hexagonal Bi3(TeO6)(BO3) (No. 173), Nd dopant on a Bi site, defect formation energy minimized over growth conditions / r2SCAN with HSE06 band edges (remark: further charges may be stable) / midgap formation energy 0.13 eV
orthorhombic Bi2Se2S (No. 62), Sn dopant on a Bi site, Wyckoff 4c, x = 0.01, y = 0.25, z = 0.17, in the chemical potential limit that most favors the defect / r2SCAN+rVV10 with HSE06 band edges (remark: further charges may be stable) / midgap formation energy 0.58 eV
rhombohedral PbSnTe2 (No. 160), vacancy on the Sn sublattice, defect formation energy minimized over growth conditions / r2SCAN+rVV10 with HSE06 band edges / midgap formation energy -0.32 eV
tetragonal ordered Al2CSe0.5S0.5 (No. 82), N dopant on a Se site, defect formation energy minimized over growth conditions / r2SCAN with HSE06 band edges (remark: further charges may be stable) / midgap formation energy 2.56 eV
trigonal Li3HoSb2 (No. 164), Ho self-interstitial, defect formation energy minimized over growth conditions / r2SCAN with HSE06 band edges / midgap formation energy 1.73 eV
trigonal ordered Mg0.5Zn0.5Se (No. 156), H in an interstitial position, defect formation energy minimized over growth conditions / r2SCAN+rVV10 with HSE06 band edges / midgap formation energy 1.77 eV
monoclinic GaTe, vacancy on the Te sublattice, Wyckoff 4i, x = 0.34, y = 0, z = 0.32, growth conditions giving the defect its lowest formation energy / r2SCAN+rVV10 with HSE06 band edges / midgap formation energy 1.77 eV
zincblende Ge0.5Si0.5, Ca dopant on a Ge site, defect formation energy minimized over growth conditions / r2SCAN with HSE06 band edges (remark: further charges may be stable) / midgap formation energy 4.33 eV